Calculated properties

BaPdAuGe2 (space group P4/nmm) by r2SCAN -> energy above hull 37 meV/atom, cohesive energy 4.05 eV/atom, states at Fermi level 0.51 per eV per atom, unenhanced Sommerfeld coefficient 5.95 mJ/(mol K²), density 8.91 g/cm³, formation energy with spin-orbit coupling -0.594 eV/atom
V3Mn4Co (space group P4/mmm, tetragonal) by r2SCAN -> energy above hull 22 meV/atom, cohesive energy 4.16 eV/atom, states at Fermi level 0.51 per eV per atom, unenhanced Sommerfeld coefficient 9.60 mJ/(mol K²), density 7.04 g/cm³
Cu6InAl (space group Pmm2, orthorhombic) by r2SCAN -> energy above hull 29 meV/atom, cohesive energy 3.76 eV/atom, states at Fermi level 0.31 per eV per atom, unenhanced Sommerfeld coefficient 5.76 mJ/(mol K²), density 8.38 g/cm³
SrLaFeSnO6 (space group Pc, monoclinic) by r2SCAN+U -> isochoric heat capacity (50 K) 34 J/(mol K), isochoric heat capacity (100 K) 92 J/(mol K), isochoric heat capacity (200 K) 168 J/(mol K), isochoric heat capacity (298 K) 203 J/(mol K), isochoric heat capacity (600 K) 236 J/(mol K), isochoric heat capacity (1000 K) 244 J/(mol K)
Hf3Nb3Ir2 (space group Pmm2, orthorhombic) by PBEsol+DMFT -> electronic heat capacity coefficient γ 16.208 mJ/(mol K²)
Hf3Ni2Pd2P4 (space group Pm, monoclinic) by r2SCAN -> energy above hull 34 meV/atom, cohesive energy 5.58 eV/atom, states at Fermi level 0.14 per eV per atom, unenhanced Sommerfeld coefficient 3.5 mJ/(mol K²), density 9.64 g/cm³, formation energy with spin-orbit coupling -1.019 eV/atom
HfV2Ru5B2 (space group P4/mbm, tetragonal) by r2SCAN -> energy above hull 205 meV/atom, cohesive energy 6.33 eV/atom, states at Fermi level 0.25 per eV per atom, unenhanced Sommerfeld coefficient 6.0 mJ/(mol K²), density 10.41 g/cm³, formation energy with spin-orbit coupling -0.377 eV/atom
NiAl2Se (space group R-3m, rhombohedral) by a learned potential, harmonic, at constant volume, without any electrons' part, on a structure that the potential relaxed and DFT didn't -> harmonic heat capacity at 298 K by a learned potential 90.0 J/(mol K)
sulvanite-type Cu3VTe4 (space group P-43m) by PBEsol -> lowest optical phonon at the zone centre (negative if imaginary) 62.27 cm⁻¹, mean linear thermal expansion coefficient at 300 K 10.74 10⁻⁶/K, mean Grüneisen parameter at 300 K 0.701, heat capacity at constant pressure at 300 K 190.72 J/(mol K), entropy at 298.15 K 303.36 J/(mol K)
Pd4PtBi2 (space group C2/m, monoclinic) by r2SCAN -> energy above hull 22 meV/atom, cohesive energy 4.02 eV/atom, states at Fermi level 0.39 per eV per atom, unenhanced Sommerfeld coefficient 6.51 mJ/(mol K²), density 13.57 g/cm³, formation energy with spin-orbit coupling -0.143 eV/atom
Y4AuGaO (space group Cmcm, orthorhombic) by r2SCAN -> energy above hull 62 meV/atom, cohesive energy 5.05 eV/atom, states at Fermi level 0.12 per eV per atom, unenhanced Sommerfeld coefficient 1.96 mJ/(mol K²), density 6.64 g/cm³, formation energy with spin-orbit coupling -1.406 eV/atom
TiNi8Ga3 (space group Pmma, orthorhombic) by r2SCAN, harmonic -> vibrational entropy at 298 K by r2SCAN 343 J/(mol K), highest phonon at Γ without the LO shift by r2SCAN 295 cm⁻¹, most imaginary phonon (negative, or 0 if there is none) by r2SCAN 0 cm⁻¹, lowest optical phonon at Γ (negative if imaginary) by r2SCAN 101 cm⁻¹, mean phonon frequency by r2SCAN 195 cm⁻¹, zero-point energy by r2SCAN 36.3 meV per atom
BaPdCuSb2 (100) (space group P4/nmm, tetragonal), 4.7 Å thick by PBEsol+DMFT -> electronic heat capacity coefficient γ 3.945 mJ/(mol K²)
VMoS2Se2 (space group Cm, monoclinic) by PBEsol+DMFT -> electronic heat capacity coefficient γ 14.196 mJ/(mol K²)
Mg2HfIn3 (space group Cmmm, orthorhombic) by r2SCAN -> energy above hull 8 meV/atom, cohesive energy 3.02 eV/atom, states at Fermi level 0.31 per eV per atom, unenhanced Sommerfeld coefficient 4.38 mJ/(mol K²), density 7.36 g/cm³, formation energy with spin-orbit coupling -0.193 eV/atom
TlLu(CO3)2 (space group C2/c, monoclinic) by r2SCAN -> vibrational entropy (50 K) 40 J/(mol K), vibrational entropy (100 K) 94 J/(mol K), vibrational entropy (200 K) 177 J/(mol K), vibrational entropy (298 K) 237 J/(mol K), vibrational entropy (600 K) 367 J/(mol K), vibrational entropy (1000 K) 480 J/(mol K)
Rb2Al(IO3)6 (space group R-3, rhombohedral) by r2SCAN -> energy above hull 16 meV/atom, cohesive energy 3.16 eV/atom, states at Fermi level 0.30 per eV per atom, unenhanced Sommerfeld coefficient 19.2 mJ/(mol K²), density 4.91 g/cm³, formation energy with spin-orbit coupling -0.788 eV/atom
Cu7Ag (space group Fm-3m, cubic) by r2SCAN -> vibrational entropy (50 K) 22.4 J/(mol K), vibrational entropy (100 K) 88.0 J/(mol K), vibrational entropy (200 K) 197.6 J/(mol K), vibrational entropy (298 K) 271.2 J/(mol K), vibrational entropy (600 K) 407.2 J/(mol K), vibrational entropy (1000 K) 508.0 J/(mol K)
LaNi5Sn (space group P63/mmc) by r2SCAN -> energy above hull 23 meV/atom, cohesive energy 4.64 eV/atom, states at Fermi level 0.69 per eV per atom, unenhanced Sommerfeld coefficient 11.41 mJ/(mol K²), density 8.86 g/cm³, formation energy with spin-orbit coupling -0.285 eV/atom
Y8GeBi3Te4 (space group R-3m, rhombohedral) by r2SCAN+rVV10 -> energy above hull 15 meV/atom, cohesive energy 4.92 eV/atom, states at Fermi level 0.37 per eV per atom, unenhanced Sommerfeld coefficient 14.1 mJ/(mol K²), density 6.77 g/cm³, formation energy with spin-orbit coupling -1.380 eV/atom
Np2ClF6 (space group Immm, orthorhombic) by r2SCAN -> energy above hull 27 meV/atom, cohesive energy 5.52 eV/atom, states at Fermi level 0.55 per eV per atom, unenhanced Sommerfeld coefficient 11.61 mJ/(mol K²), density 7.41 g/cm³, formation energy with spin-orbit coupling -3.777 eV/atom
Co5Cu2 (space group C2/m, monoclinic) by PBEsol+DMFT -> electronic heat capacity coefficient γ 124.18 mJ/(mol K²)
La2Ag5Al5 (space group Pmmm, orthorhombic) by r2SCAN -> energy above hull 0.0 meV/atom, cohesive energy 3.74 eV/atom, states at Fermi level 0.32 per eV per atom, unenhanced Sommerfeld coefficient 8.9 mJ/(mol K²), density 6.59 g/cm³
Sr2NiZn7 (space group P-4m2, tetragonal) by r2SCAN -> energy above hull 65 meV/atom, cohesive energy 2.05 eV/atom, states at Fermi level 0.53 per eV per atom, unenhanced Sommerfeld coefficient 12.5 mJ/(mol K²), density 5.91 g/cm³